DFT results

## Ga4CdSb4S (space group No. 160)
MACE-MPA-0 (machine-learned potential) results
unit cell volume (hexagonal axes): 875.5 Å³
number of formula units Z: 3

## bcc Sn (space group No. 229)
DFT-PBE results
unit cell volume (2 atoms): 54.81 Å³